Calculations on Ta2MoO6 (space group C2/m) with r²SCAN+D3(BJ)-ATM (remark: other calculations of this phase find no net moment) yield a net moment of 3.37 μB per formula unit. With r²SCAN, we obtain for W2VCr2N5 (space group R3m) (remark: doubtful; another spin order may be lower) a net moment of 3.71 μB per formula unit. Calculations on YTe5 (space group Cmcm) with r²SCAN+rVV10 yield a net moment of 0.00 μB per formula unit. With GGA-PBEsol, we obtain for YbNiGeH (space group P4/nmm) a net moment of 0.00 μB per formula unit. Calculations on SrZn(CO3)2 (space group R-3) with r²SCAN yield a net moment of 0.00 μB per formula unit. Calculations on GdSc2ZnN (space group P4/mmm) with TM (remark: another spin order may be lower) yield a net moment of 7.46 μB per formula unit. With r²SCAN, we obtain for Mn6Co5Ge (space group P3m1) a net moment of 19.03 μB per formula unit. With r²SCAN, we obtain for LiAg6Ni4O12 (space group P2/m) a net moment of 0.98 μB per formula unit. Calculations on HfSi2O6 (space group C2/c) with r²SCAN yield a net moment of 0.00 μB per formula unit. With optB88-vdW, we obtain for Sr2RuSnO6 (space group I4/m) (remark: another spin order may be lower) a net moment of 2.00 μB per formula unit. Calculations on CaNiZnGe2 (space group I-4m2) with r²SCAN yield a net moment of 0.00 μB per formula unit. Calculations on CdZn3Sb2N6 (space group P21) with r²SCAN+rVV10 yield a net moment of 0.00 μB per formula unit.